Calculated properties

According to PET-OMAD-S (machine-learned potential), C2 Ge1 Si2 Sn1 [P3m1] has a unit cell volume of 92.05 Å³ and a number of formula units Z of 1.

According to r2SCAN meta-GGA, Tl7Sb6S13 [R-3] has a unit cell volume (hexagonal axes) of 2073 Å³ and a number of atoms in the cell of 78.

At the r2SCAN meta-GGA level, Al3 In1 P1 Sb3 [Pm] shows a unit cell volume (16 atoms) of 454.8 Å³.

At the r2SCAN+rVV10 level, C7NBrF4 [Pna21] shows a unit cell volume of 703.0 Å³ and a number of atoms in the cell of 52.

According to PBEsol+D3(BJ), stishovite (SiO2) has a unit cell volume (Z = 2) of 46.59 Å³.

According to DFT (PBEsol), Ba2 O5 W1 [Pnma] has a unit cell volume (Z = 4) of 479.2 Å³.

At the HSE06 hybrid DFT level, TlLiCu2Br4 [I222] shows a unit cell volume of 475.5 Å³ and a number of atoms in the cell of 16.

According to r2SCAN+rVV10, Mg1 O2 Zn1 [P-4m2] has a unit cell volume of 46.86 Å³, a number of formula units Z of 1 and a volume per atom of 11.71 Å³.

According to r2SCAN+rVV10, Bi3 Po2 Te2 [R-3m] has a unit cell volume (hexagonal axes) of 747.8 Å³ and a number of atoms in the cell of 21.

At the DFT (PBE) level, Ni4GeSi3 [P21/m] shows a unit cell volume of 201.7 Å³ and a number of formula units Z of 2.

At the DFT-LDA level, Pb2Hg4Se3S3 [P1] shows a unit cell volume of 323.0 Å³, a number of atoms in the cell of 12 and a volume per atom of 26.92 Å³.

At the MACE-MPA-0 (machine-learned potential) level, YPdZnSi2 [I-4m2] shows a unit cell volume of 170.8 Å³ and a number of formula units Z of 2.

At the SevenNet-l3i5 (machine-learned potential) level, rhombohedral BaTiO3 shows a unit cell volume (hexagonal axes) of 203.3 Å³, a number of atoms in the cell of 15 and a volume per atom of 13.55 Å³.

According to DFT (PBEsol), Co2 Pd1 Pt3 Si3 [Amm2] has a unit cell volume (Z = 2) of 241.5 Å³ and a volume per atom of 13.42 Å³.

At the SCAN+rVV10 level, Ge3 Si5 Sn2 [R3m] shows a unit cell volume (hexagonal axes, 30 atoms) of 698.1 Å³.

At the r2SCAN+SOC level, CaLiAuAl [Cmc21] shows a unit cell volume (16 atoms) of 337.9 Å³.